DFT results

| Compound | Space group | Functional | Result |
|---|---|---|---|
| AlCo₂GaIr₂Mn₂ | P4̄m2 | DFT-r2SCAN | zz component of the Co electric-field-gradient tensor in its principal axis system 0.63 ×10²¹ V/m²; Co quadrupolar asymmetry parameter ηQ 0.89; magnitude of e²qQ/h at the Co site 6.44 MHz; frequency of the uppermost Co NQR line 1.26 MHz; zz component of the Ga electric-field-gradient tensor in its principal axis system 1.56 ×10²¹ V/m²; Ga quadrupolar asymmetry parameter ηQ 0.13 |
| anatase-type O₂Zr | - | DFT-r2SCAN | magnitude of e²qQ/h at the O site 0.245 MHz; frequency of the uppermost O NQR line 0.067 MHz |